With r²SCAN, we obtain for BiGa3(BO3)4 in R32 an energy above hull of 8 meV/atom, a cohesive energy of 5.74 eV/atom, a density of 5.55 g/cm³ and a formation energy with spin-orbit coupling of -2.226 eV/atom.
With HSE06, we obtain for interstitial C in amorphous Y2O3 (mean over sites) (remark: this method missed its lab check; a learned potential made the glass; often inside a band) a vertical level above valence band (charge +2 to +3) of -0.37 eV, a vertical level below conduction band (charge +2 to +3) of 5.53 eV, a vertical level above valence band (charge +1 to 0) of 5.21 eV and a vertical level below conduction band (charge +1 to 0) of -0.09 eV.
Calculations on CsSbSe4 in P-1 with r2SCAN+rVV10 yield a density of 4.71 g/cm³, an energy above competing phases of 51 meV/atom and a cohesive energy of 2.91 eV/atom.
Calculations on MnB2 in P63/mmc (on the lattice of WB2) with HSE06 yield a lowest optical phonon at the zone centre (negative if imaginary) of 108.1 cm⁻¹.
With r2SCAN+rVV10, we obtain for ZnGaAlTe4 in I-4 (at 300 K) a median free path (heat carriers) of 100 nm, a median speed (heat carriers) of 1.9 km/s and a median lifetime (heat carriers) of 48 ps.
With r²SCAN, we obtain for CuMnZrS4 in Imma a mean phonon frequency of 196 cm-1, a Debye temperature of the mean phonon frequency of 376 K, a widest phonon gap of 0 cm-1, a zero point energy of 36.4 meV/atom and an isochoric specific heat at 298 K of 0.474 J/(g K).
With r²SCAN, we obtain for Sr2Pt2Ag in C2/c an interband ε2 (3 eV) of 9.0 and an interband ε2 (5 eV) of 6.7.
Calculations on F on O's site in Sr2GeO4 in Pna21 (site 4a at 0.14 0.33 0.61, in the growth that favours it most) with r2SCAN with HSE06 band edges yield a formation energy with Fermi level at valence band top (charge +1) of -2.18 eV, a formation energy with Fermi level at valence band top (charge 0) of 2.27 eV and a formation energy with Fermi level at valence band top (charge -1) of 5.48 eV.
With HSE06, we obtain for Rb4CuSi2O7 in P-1 a lattice constant a of 6.330 Å, a lattice constant b of 7.158 Å and a lattice constant c of 7.224 Å.
With PBEsol, we obtain for ScTi2Zn6 in P6/mmm a bulk modulus of 107 GPa.
Calculations on Pd3Sb in Pmmn with r²SCAN (remark: elastically unstable) yield an elastic constant (C44) of 25.7 GPa, an elastic constant (C55) of -23.1 GPa and an elastic constant (C66) of 35.8 GPa.
Calculations on YSc2Pt in Cmcm with r²SCAN yield an absorption of a small sphere in water (400 to 700 nm) of 22 μm²/μm³ and an absorption of a small sphere in water (700 to 1350 nm) of 6.0 μm²/μm³.
With r²SCAN, we obtain for NbFe2Pt in P4/mmm a states at Fermi level with spin-orbit coupling of 0.50 per eV per atom and a cohesive energy with spin-orbit coupling of 5.37 eV/atom.
Calculations on MnPd2Pt5 in I4/mmm with r²SCAN yield a permittivity at 633 nm (ε1) of -17 and a permittivity at 633 nm (ε2) of 28.
With HSE06 + spin-orbit coupling, we obtain for p-type carriers in PdTeI2 in P-1 a Seebeck coefficient at 600 K (doping 1e+18 per cm³) of 244 μV/K, a Seebeck coefficient at 600 K (doping 1e+19 per cm³) of 399 μV/K, a Seebeck coefficient at 600 K (doping 1e+20 per cm³) of 227 μV/K and a Seebeck coefficient at 600 K (doping 1e+21 per cm³) of 98 μV/K.
With r²SCAN, we obtain for MgGa2SiN4 in I-42m a powder d of 2.86 pm/V, a largest d with pump and harmonic polarised alike of 3.91 pm/V and a Miller ratio of 0.053 pm/V.
With r²SCAN, we obtain for HfMo2 in P63/mmc a calculated band gap of 0.00 eV. In experiments on it, the band gap is 0 eV (hP24 (Ni2Mn type), a metal, no gap).
With r2SCAN+rVV10, we obtain for Ca3SbTe in Cmce a bulk over shear modulus of 1.50, a longitudinal sound speed of 4.31 km/s, a transverse sound speed of 2.56 km/s, a mean sound speed of 2.84 km/s, a Debye temperature of 267 K and a minimum lattice thermal conductivity of 0.52 W/(m K).
With HSE06, we obtain for C10H12CoN6O6 in C2/c a calculated band gap of 3.11 eV.
With r²SCAN, we obtain for La2AgAu in Pmc21 a formation energy of -0.59 eV/atom.
With PBEsol, we obtain for CsLiWO4 in I-4 a volume of 21.7 Å³/atom.
Calculations on YO(NO3) in Pcca with r2SCAN+rVV10 yield a rms displacement along one axis at 298 K (Y) of 0.071 Å, a rms displacement along one axis at 298 K (N) of 0.088 Å and a rms displacement along one axis at 298 K (O) of 0.107 Å.
With r²SCAN, we obtain for La2NiRh3Ge4 in P-4m2 a log moment slope with log volume of 2.25 and a hydrostatic bulk modulus of 133 GPa.
With r²SCAN, we obtain for K2Pb2Se3 in C2/m a mean electron effective mass of 0.68 m_e.